First-principles data

RbZn2(BO3)Cl2 in No. 155, at 300 K by r2SCAN -> constant-volume volumetric heat capacity ρc_v 1.48 MJ/(m³ K)
AgZn2GaO4 in I-42m, Ni on Zn's site by HSE06 -> E(+/0) - E_VBM 0.25 eV, E_CBM - E(+/0) 1.39 eV
Ta5W5Mo2 in No. 12 by r2SCAN -> nearest-neighbour W–Mo distance 2.73 Å, nearest-neighbour Ta–Mo distance 2.74 Å, nearest-neighbour Ta–W distance 2.75 Å
Pd5Pt6Zn in No. 71 by r2SCAN -> Pd 4d PDOS per atom integrated over occupied states 9.3, centroid of the occupied Pd 4d PDOS (EF = 0) -2.81 eV, Pt 5d PDOS per atom integrated over occupied states 9.0, centroid of the occupied Pt 5d PDOS (EF = 0) -3.12 eV, Zn 3d PDOS per atom integrated over occupied states 10, centroid of the occupied Zn 3d PDOS (EF = 0) -7.11 eV
Ba2ZnIn3 in No. 8 by PET-MAD-S 1.6 (machine-learned potential) -> V/N 30.5 Å³/atom
MgPtO3 in R-3 by r2SCAN -> E_f -1.58 eV atom⁻¹
Cu2Ge3As2Te2 in No. 7, wavelength: 1064, thickness: 10 by r2SCAN+rVV10 -> CIE b* -4, C* value in CIELAB colour space 5, total solar absorptance of a smooth, flat surface 62 %, visible light transmittance of a film 10 nm thick 49 %, hyperbolic window width ΔE 1.03 eV, polarization-dependent reflectance difference (1064 nm) 60 points
MnRhGa2 in No. 123 by r2SCAN -> product of resistivity and electron mean free path along the least favourable axis 14.0 ×10⁻¹⁶ Ω m², transport spin polarisation 17 %
LaMn3Si2 in No. 12 by r2SCAN -> maximum sphere-projected spin moment 3.50 μ_B
TlSrSBr in No. 160 by r2SCAN+rVV10 -> me* in the ab plane 1.4 m_0, me* along c 2.3 m_0
Ta2C(01-11) covered by HfC(100) by r2SCAN+rVV10 -> work per unit area to separate the interface into two free surfaces 2.38 J/m2, minimum distance across the interface d_min 2.24 Å, contact potential Vc -0.439 eV
Zr3AlO in No. 63 by r2SCAN -> E_f -1.42 eV atom⁻¹